Simulation summary

With r²SCAN, we obtain for the calcium iron arsenide CaFe2As2 (I4/mmm) a vibrational entropy S_vib at T = 50 K of 19.0 J/(mol K), a vibrational entropy S_vib at T = 100 K of 59.0 J/(mol K), a vibrational entropy S_vib at T = 200 K of 125.5 J/(mol K), a vibrational entropy S_vib at T = 298 K of 171.0 J/(mol K), a vibrational entropy S_vib at T = 600 K of 255.0 J/(mol K) and a vibrational entropy S_vib at T = 1000 K of 318.5 J/(mol K).

With r2SCAN+rVV10, we obtain for ZnV2O2F8 (P-1) a vibrational entropy S_vib at T = 50 K of 29 J/(mol K), a vibrational entropy S_vib at T = 100 K of 87 J/(mol K), a vibrational entropy S_vib at T = 200 K of 203 J/(mol K), a vibrational entropy S_vib at T = 298 K of 296 J/(mol K), a vibrational entropy S_vib at T = 600 K of 493 J/(mol K) and a vibrational entropy S_vib at T = 1000 K of 650 J/(mol K).

Calculations on CsTmSiS4 (P212121) with r2SCAN+rVV10 yield a vibrational entropy S_vib at T = 50 K of 34.3 J/(mol K), a vibrational entropy S_vib at T = 100 K of 85.4 J/(mol K), a vibrational entropy S_vib at T = 200 K of 166.6 J/(mol K), a vibrational entropy S_vib at T = 298 K of 224.7 J/(mol K), a vibrational entropy S_vib at T = 600 K of 338.8 J/(mol K) and a vibrational entropy S_vib at T = 1000 K of 425.6 J/(mol K).

With r2SCAN+rVV10, we obtain for Tl2TeI2Cl4 (I4/m) a vibrational entropy S_vib at T = 50 K of 121.5 J/(mol K), a vibrational entropy S_vib at T = 100 K of 233.1 J/(mol K), a vibrational entropy S_vib at T = 200 K of 371.7 J/(mol K), a vibrational entropy S_vib at T = 298 K of 457.2 J/(mol K), a vibrational entropy S_vib at T = 600 K of 612.0 J/(mol K) and a vibrational entropy S_vib at T = 1000 K of 726.3 J/(mol K).